According to r²SCAN, quasi-harmonic to first order, at constant pressure, with the electrons' part, if any, LaSiBO₅ stillwellite (P3₁) has a C_p(300 K) from r2SCAN of 124.8 J/(mol K). According to r²SCAN+rVV10, MgMnGa₄Se₈ (P4̄) has a constant-volume heat capacity at 50 K of 115 J/(mol K), a constant-volume heat capacity at 100 K of 221 J/(mol K), a constant-volume heat capacity at 200 K of 304 J/(mol K), a constant-volume heat capacity at 298 K of 328 J/(mol K), a constant-volume heat capacity at 600 K of 343 J/(mol K) and a constant-volume heat capacity at 1000 K of 347 J/(mol K).